r2SCAN run on rhombohedral Na4RuH6 (R-3c) finished: Froehlich coupling parameter of the electron polaron = 3.07, electron polaron binding energy = 147 meV, hole Fröhlich parameter αh = 12.6, average LO phonon energy = 46 meV